Computed values

We ran PET-OMAD-S (machine-learned potential) on hafnium oxide in Pbca and found that its unit cell volume (24 atoms) is 272.4 Å³.
We ran GGA-PBEsol on MgScRhSn in F-43m and found that its conventional cell volume (16 atoms) is 290.3 Å³.
When Zn5HgS4Se2 in P3m1 is calculated with r2SCAN meta-GGA, the unit cell volume is 259.7 Å³, the number of formula units Z is 1 and the volume per atom is 21.64 Å³.
We ran WC on trigonal BaSi2 in P-3m1 and found that its volume of the unit cell (3 atoms) is 74.79 Å³.
When RbBrF2 in R-3m is calculated with GGA-PBEsol, the unit cell volume (hexagonal axes, Z = 3) is 323.8 Å³.
When BaWS4 in P21/c is calculated with r2SCAN+rVV10, the cell volume is 674.4 Å³, the number of formula units Z is 4 and the volume per atom is 28.10 Å³.
We ran PET-OMat (a learned potential that was trained on PBE), at its own relaxed structure and not DFT's on potassium peroxide in Cmce and found that its unit-cell volume is 316.0 Å³ and its number of formula units Z is 4.
When CoIn2 in I4/mcm is calculated with PET-OMat-S (machine-learned potential), the unit cell volume is 228.7 Å³ and the number of atoms in the cell is 12.
We ran GFN1-xTB (tight binding) on Si6CSn3Ge2 in Cm and found that its unit cell volume is 469.9 Å³, its number of atoms in the cell is 24 and its volume per atom is 19.58 Å³.
We ran r2SCAN meta-GGA on TiTaGe2Si2 in F222 and found that its cell volume V is 361.9 Å³ and its number of formula units Z is 4.
When aluminum phosphate in Cmmm is calculated with GGA-PBEsol, the unit cell volume (12 atoms) is 97.06 Å³.
We ran GGA-PBEsol on Pt5InGa in P4/mmm and found that its cell volume V is 113.0 Å³ and its number of atoms in the cell is 7.
We ran PET-OMat-S (machine-learned potential) on Co3AgAu3 in I4mm and found that its cell volume (14 atoms) is 209.8 Å³.
When calcium selenate in P21/c is calculated with r2SCAN meta-GGA, the cell volume is 342.7 Å³, the number of atoms in the cell is 24 and the volume per atom is 14.28 Å³.
We ran WC on Ag3NbSe3Te in R3m and found that its unit cell volume (hexagonal axes, Z = 3) is 694.4 Å³ and its volume per atom is 28.93 Å³.
When ZrSnSi2O8 in Pm is calculated with rigid-ion Morse (force field), the cell volume V is 204.6 Å³ and the number of formula units Z is 1.
We ran SevenNet-0 (machine-learned potential) on lead dioxide in Pnma and found that its volume of the unit cell is 169.8 Å³, its number of formula units Z is 4 and its volume per atom is 14.15 Å³.
When Ag5Sn4 in I4/mmm is calculated with PET-OMAD-S (machine-learned potential), the unit cell volume is 365.4 Å³ and the number of atoms in the cell is 18.
We ran DFT-LDA on ZrSnS4 in C2/m and found that its unit-cell volume (Z = 2) is 257.8 Å³ and its volume per atom is 21.48 Å³.
When Pd2AgCu in Fm-3m is calculated with GGA-PBE, the unit cell volume (Z = 4) is 244.2 Å³.
When ordered PbTe0.5S0.5 in R-3m is calculated with PET-OMAD-S (machine-learned potential), the conventional cell volume (hexagonal axes) is 353.1 Å³, the number of atoms in the cell is 12 and the volume per atom is 29.43 Å³.
We ran r2SCAN meta-GGA on MoWSi6C8 in Amm2 (remark: doubtful: the cells may be in different spin or electronic states, so their differences needn't come from the stated change) and found that its unit-cell volume is 358.6 Å³ and its number of formula units Z is 2.
When ZnSiTe3 in C2221 is calculated with r2SCAN+rVV10, the unit cell volume (Z = 4) is 612.4 Å³ and the volume per atom is 30.62 Å³.
When Rb3MoN3 in C2/m is calculated with r2SCAN meta-GGA, the cell volume V (Z = 4) is 628.3 Å³ and the volume per atom is 22.44 Å³.